Calculated properties

optB86b-vdW run on trigonal Cl3Na2Tl [P-3m1] finished: cell volume V = 151.7 Å³, number of atoms in the cell = 6, volume per atom = 25.28 Å³
HSE06 run on monoclinic AgCNS [Cm] finished: cell volume V (8 atoms) = 189.1 Å³
PBEsol run on half-Heusler GePtTi [F-43m] finished: cell volume V (Z = 4) = 207.3 Å³
r2SCAN+rVV10 run on tetragonal BaTe6 [P4/mmm] finished: cell volume V (7 atoms) = 258.9 Å³, volume per atom = 36.99 Å³
PBEsol run on monoclinic CdIrSr2 [Cm] finished: cell volume V = 272.8 Å³, number of atoms in the cell = 8
r2SCAN run on orthorhombic O3SrTc [Imma] finished: cell volume V (20 atoms) = 247.6 Å³
PET-OMat-S (machine-learned potential) run on Sn2HgSe3 [P-3m1] finished: cell volume V (12 atoms) = 321.2 Å³, volume per atom = 26.76 Å³
r2SCAN run on monoclinic Ba6In2Ni [P2_1/c] finished: cell volume V = 836.8 Å³, number of formula units Z = 2, volume per atom = 46.49 Å³
r2SCAN run on V2WSi2 [P4/mbm] finished: cell volume V = 133.6 Å³, number of formula units Z = 2
r2SCAN-L run on HfTiSi2C4 [P3m1] finished: cell volume V (8 atoms) = 99.34 Å³
LDA run on rhombohedral AtBa2O6Rb [R-3] finished: cell volume V (hexagonal axes, Z = 3) = 521.2 Å³, volume per atom = 17.37 Å³
r2SCAN run on monoclinic Ag2PO3F (silver monofluorophosphate) [C2/c] finished: cell volume V (56 atoms) = 752.1 Å³
MACE-MPA-0 (machine-learned potential) run on hexagonal O6Sc2SnZn [P-6m2] finished: cell volume V (Z = 1) = 125.2 Å³, volume per atom = 12.52 Å³
r2SCAN+rVV10 run on MnIn15Te7Se16I [Cm] finished: cell volume V (Z = 2) = 2711 Å³, volume per atom = 33.89 Å³
PW91 run on tetragonal BiTaO4 (bismuth tantalate) [I4_1/a] finished: cell volume V (24 atoms) = 335.0 Å³
MACE-MPA-0 (machine-learned potential) run on monoclinic O6RuSr2Zr [C2/m] finished: cell volume V = 266.3 Å³, number of formula units Z = 2, volume per atom = 13.32 Å³